- Ga$_{24}$SnGe$_5$O$_{48}$ in No. 10: r2SCANh cell volume V 847.1 Å³, number of formula units Z 1, volume per atom 10.86 Å³
- Ca$_2$Mg$_2$Al$_{15}$ in No. 166: DFT-r2SCAN unit cell volume (hexagonal axes, Z = 3) 1073 Å³
- SrHgCd in P-6m2: DFT-r2SCAN volume of the unit cell (3 atoms) 86.97 Å³, volume per atom 28.99 Å³
- PdSiS$_4$ in No. 2: SCAN+rVV10 volume of the unit cell 111.5 Å³, number of formula units Z 1
- 9R-barium ruthenate: BEEF-vdW volume of the conventional unit cell (hexagonal axes, Z = 9) 642.5 Å³
- Bi$_2$GaO$_4$F in No. 12: r2SCAN+D3(BJ) cell volume 206.2 Å³, number of atoms in the cell 16, volume per atom 12.89 Å³
- Ba$_7$Sr$_2$ in No. 189: DFT-r2SCAN cell volume V (9 atoms) 577.9 Å³
- Rb$_2$PdH$_4$ in No. 139: DFT-r2SCAN unit cell volume (Z = 2) 297.9 Å³
- TiSTe in No. 164: DFT (LDA) unit-cell volume (6 atoms) 123.8 Å³, volume per atom 20.64 Å³
- Nb$_3$N$_5$ in No. 63: CHGNet 0.3.0 (machine-learned potential) unit cell volume (32 atoms) 424.4 Å³
- CSi$_3$ in No. 156: SCAN volume of the unit cell (4 atoms) 58.89 Å³
- InGa4P3Sb2 in R3m: DFT-PBEsol unit cell volume (hexagonal axes) 733.3 Å³, number of formula units Z 3, volume per atom 24.44 Å³